DFT results

Calculations on CuAl₂AsSe₂ (I-4m2) with DFT-r2SCAN yield a hole mass (harmonic mean over directions) of 0.450 m_e.